DFT results

Q: What does r2SCAN shifted to the HSE06 gap give for orthorhombic KPH₄ (Cmcm)?
A: The static refractive index n(0) is 1.68, the high-frequency dielectric constant is 2.82, the RI at 589 nm is 1.74, the Δn(λ → ∞) is 0.034, the birefringence at 589 nm is 0.057 and the Abbe no. is 16.